First-principles data

r2SCAN+SOC predicts that CuMnHfSe4 [Imma] has a theoretical maximum energy product of 18 kJ/m³ and a spin part of the magnetisation of 0.30 T.